| compound | space group | method | remark | result |
|---|---|---|---|---|
| α-tungsten(VI) oxide | P4/nmm | r²SCAN | - | unit cell volume 111.5 Å³; number of atoms in the cell 8 |
| C2 Ti1 V2 | Immm | r²SCAN | - | cell volume V 110.5 Å³; number of atoms in the cell 10 |
| zinc phosphorus trisulfide | C2/m | optB86b-vdW | - | unit-cell volume 396.6 Å³; number of formula units Z 2; volume per atom 19.83 Å³ |
| Co1 Ni1 | Pmma | r²SCAN | - | cell volume V 85.12 Å³; number of atoms in the cell 8 |
| B1 germanium carbide | - | r²SCAN | - | unit cell volume (8 atoms) 81.94 Å³; volume per atom 10.24 Å³ |
| LuNi | Pnma | OFR2 | - | cell volume V 144.8 Å³; number of formula units Z 4 |
| SrRu2SiAs | I4mm | rev-vdW-DF2 | - | unit cell volume 187.6 Å³; number of formula units Z 2 |
| As3 Ba2 Fe2 Rh2 Sb1 | C2 | MACE-MPA-0 (machine-learned potential) | - | conventional cell volume 440.1 Å³; number of atoms in the cell 20 |
| Al2 Pd1 Pt1 | Fm-3m | SevenNet-l3i5 (machine-learned potential) | - | unit cell volume (Z = 4) 233.6 Å³ |
| N2 Nb1 Ti1 | Fd-3m | MACE-MPA-0 (machine-learned potential) | - | conventional cell volume (64 atoms) 652.1 Å³; volume per atom 10.19 Å³ |
| CaCo3Si2 | P6/mmm | r²SCAN | - | cell volume (Z = 1) 81.36 Å³ |
| Cl1 N1 Zn2 | Pna21 | r²SCAN | - | unit-cell volume 270.1 Å³; number of atoms in the cell 16 |
| In1 N5 Zr4 | R-3m | r²SCAN | - | unit cell volume (hexagonal axes, 30 atoms) 409.2 Å³ |
| Al5 Co2 Pt2 Ru1 | Amm2 | PET-OMat-S (machine-learned potential) | - | volume of the unit cell 265.3 Å³; number of formula units Z 2 |
| In2 N6 Sc3 Y1 | P2/m | HSE | - | unit-cell volume (12 atoms) 147.0 Å³ |
| As1 F1 O3 S1 | P21/m | GGA-PBEsol | doubtful | volume of the unit cell (Z = 2) 199.6 Å³; volume per atom 16.63 Å³ |
| Ga2 Os1 Ti1 | F-43m | GGA-PBEsol | - | unit cell volume (Z = 4) 230.2 Å³ |
| Ag5SbS4 | Cmc21 | AM05 | - | unit-cell volume 818.4 Å³; number of atoms in the cell 40 |
| Ag1 Cr2 O12 S2 | P-1 | r²SCAN | - | volume of the conventional unit cell 476.0 Å³; number of formula units Z 2; volume per atom 14.00 Å³ |
| Os1 Rh2 Ta1 | P4/mmm | HISS | - | cell volume (Z = 1) 57.10 Å³ |
| Pt3 Sr1 Th2 | Cmcm | GGA-PBE | - | unit-cell volume (24 atoms) 615.4 Å³ |
| O5 Se1 Sn1 | C2/c | GGA-PBEsol | - | unit-cell volume (Z = 4) 404.0 Å³ |
| Ir1 Rh1 V1 Zn1 | F-43m | r²SCAN | - | unit cell volume 216.3 Å³; number of formula units Z 4 |
| Ti3SiSe8 | C2/m | GGA-PBEsol | - | unit cell volume 494.3 Å³; number of atoms in the cell 24 |
| Cs1 H4 Na2 O4 Rb1 | Cm | GGA-PBE | - | volume of the conventional unit cell 446.0 Å³; number of atoms in the cell 24 |
| Cr3 Nb1 Ni1 Ta1 | P2/m | GGA-PBEsol | - | cell volume V (12 atoms) 158.0 Å³; volume per atom 13.17 Å³ |
| Au2 Ba2 Zn1 | Immm | DFT-LDA | doubtful: it relaxed to a cell whose proportions differ from the given one's by over 8% | volume of the conventional unit cell (10 atoms) 271.9 Å³ |
| Ba1 Cu1 S3 Sc1 | Cmcm | r²SCAN | - | volume of the unit cell (Z = 4) 513.4 Å³ |
| Ba4 O10 Sn3 | I4/mmm | r²SCAN | - | volume of the unit cell (34 atoms) 513.2 Å³ |
| Sr7HgTe7 | P4/nmm | r²SCAN | - | cell volume (30 atoms) 1113 Å³; volume per atom 37.10 Å³ |
| Ga4 S4 Se1 Te1 | Imm2 | DFT-LDA | - | unit cell volume (20 atoms) 481.2 Å³ |
| cubic perovskite rubidium calcium fluoride | - | HSE | - | cell volume V 89.90 Å³; number of formula units Z 1 |